DFT results

## orthorhombic Al2Pt5Sr in No. 71
r2SCAN meta-GGA results
interband ε2 at 0.5 eV: 34
interband ε2 at 0.75 eV: 28
interband ε2 at 1 eV: 30
interband ε2 at 1.25 eV: 26
interband ε2 at 1.5 eV: 22
interband ε2 at 2 eV: 24

## Fm-3m Pd(100) on P6/mmm SrPd5(10-10), fit 3
r²SCAN+rVV10 results
work of separation: 3.06 J/m²
minimum atom–atom distance between film and substrate: 2.55 angstrom
junction contact potential: -0.117 eV

## Ba2Cu3VS6 in C2/c
r2SCAN meta-GGA results
electron DOS effective mass: 5.4 m_e
effective density of states at the conduction band edge at room temperature: 3.1e+20 cm^-3
energy offset of the second conduction band from the first: 0.05 eV
effective mass of holes: 1.9 m_e
density of states effective mass of holes: 3.3 m_e
effective density of states in the valence band at room temperature: 1.5e+20 cm^-3

## Ti3MoAl2 in P4/mmm, on the lattice of Ti3MoGa2
r2SCAN meta-GGA results
average nearest-neighbor distance: 2.722 angstrom
mean distance between the aluminum site and the 14 closest atoms: 2.936 angstrom

## Cu2ZnGe0.5Sn0.5S4 in No. 121, disordered solid solution
HSE06 hybrid DFT results
gap from the valence-band maximum to the conduction-band edge at zone-boundary k = (0.5, 0.5, 0): 1.70 eV

## LaZn2Al2 in P4/nmm
r2SCAN meta-GGA results
product of resistivity and electron mean free path along the least favourable axis: 21.4 ×10⁻¹⁶ Ω m²

## cubic Cu2MgY in No. 225
HISS results
lowest Γ-point phonon frequency excluding acoustic modes (imaginary reported as negative): 75.36 cm-1

## monoclinic O4Y2Zn in No. 12
r²SCAN+SOC results
spin-splitting energy ΔE (VB): 0.00 meV
linear spin-splitting coefficient for holes: 0.00 eV Å
magnitude of the conduction-band spin splitting: 0.00 meV
linear spin-splitting coefficient of the conduction band: 0.00 eV Å

## monoclinic Cu2IrNi6 in No. 12
r2SCAN meta-GGA results
net magnetization: 0.44 μ_B/atom

## Mg2Ir5ZnB2 in P4/mbm, neutral Ir-on-Zn antisite, 40-atom cell, from the pure elements
PET-OMat-S (machine-learned potential) results
defect formation energy: 0.86 eV

## junction between InxGa1−xN (x = 0.3125) and InxAl1−xN (x = 0.125) on a (10−10) ZnO substrate
HSE06+SOC results
conduction band step from In0.3125Ga0.6875N to In0.125Al0.875N: 1.22 eV
calculated band gap of In0.3125Ga0.6875N: 2.12 eV
calculated band gap of In0.125Al0.875N: 3.97 eV

## triclinic BiCaO5V in No. 2
r2SCAN meta-GGA results
electron DOS effective mass: 6.7 m_e
effective density of states at the conduction band edge at room temperature: 4.4e+20 cm^-3
energy offset of the second conduction band from the first: 0.19 eV
effective mass of holes: 2.8 m_e
density of states effective mass of holes: 5.1 m_e
effective density of states in the valence band at room temperature: 2.9e+20 cm^-3

## SrCuZnGe2 in I-4m2
r2SCAN meta-GGA results
volume-normalised absorption cross-section of a small spherical particle in water over 400–700 nm: 12 μm²/μm³
volume-normalised absorption cross-section of a small spherical particle in water over 700–1350 nm: 9.3 μm²/μm³

## SbSeCl in P21/m, sheet, 3 layers
PBEsol+D3(BJ) results
directional harmonic mean hole mass ⟨1/mh*⟩⁻¹: 1.727 m_e

## cubic AgCuHfZn in No. 216
r2SCAN meta-GGA results
n(Zn 3d) per atom summed over filled states: 10
mean energy of the filled zinc 3d states measured from the Fermi level: -7.31 eV

## orthorhombic AlInO4Zn in No. 63
HSE06 hybrid DFT results
calculated minimum vertical gap between the valence and conduction bands: 3.51 eV
calculated band gap with SOC: 3.34 eV